DFT results

| Crystal | Symmetry | Method | Result |
|---|---|---|---|
| orthorhombic Zn₃Pd₃ScMg₅ | Imm2 | WC | conventional cell volume 396.7 Å³; number of atoms in the cell 24 |
| monoclinic Ru₄Nb₅B | C2/m | r2SCAN meta-GGA | cell volume V (Z = 4) 610.8 Å³ |
| Sn4S6TeSe | Cm | DFT (PBE) | volume of the unit cell 627.5 Å³; number of formula units Z 2 |
| tetragonal NbTiO₄ | I4̄m2 | MACE-MPA-0 (machine-learned potential) | cell volume 150.1 Å³; number of formula units Z 2; volume per atom 12.51 Å³ |